DFT results

In the lab, ZnTiO3 (R-3) shows a band gap of 3.06 eV. HSE predicts that ilmenite-type zinc metatitanate (space group #148) has a theoretical max. energy gap near EF of 4.720 eV and a theoretical E_gap (HOMO-LUMO) of 4.720 eV.
r2SCAN+rVV10 gives rhombohedral Ba2RhPt (space group #160) a shortest Rh–Pt distance of 2.57 Å, a shortest Ba–Pt distance of 3.27 Å and a shortest Ba–Rh distance of 3.27 Å.
r²SCAN predicts that trigonal Y2ScN3 (space group #164) has a Froehlich coupling parameter of the electron polaron of 0.619, a stabilisation energy of the electron polaron of 44 meV, an electron-polaron mass m_pol of 0.26 m0, a Fröhlich coupling constant α for holes of 0.870, a hole-polaron binding energy Eb of 63 meV and a polaron-renormalised hole mass of 0.58 m0.
r²SCAN gives orthorhombic copper cadmium germanium sulfide an average Bader charge of Cu of 0.54 e, an average Bader charge of Cd of 0.95 e, an average Bader charge of Ge of 1.36 e and an average Bader charge of S of -0.85 e.
PET-OMAD-S (machine-learned potential) gives tetragonal Cs2Li4Br5Cl (space group #121) a V/N of 28 Å3/atom.
HSE predicts that orthorhombic Ba5V2O4S8 (space group #64) has a theoretical energy band gap of 2.1 eV.
r²SCAN gives hexagonal BaPt3Ge2 (space group #191) an enthalpy of formation of -0.7 eV per atom.
SCAN+rVV10 gives tetragonal Mg2PtAg (space group #123) a N(E) within ~0.2 eV of EF of 0.274 states/eV per atom and an average vF of 9.149 10⁵ m/s.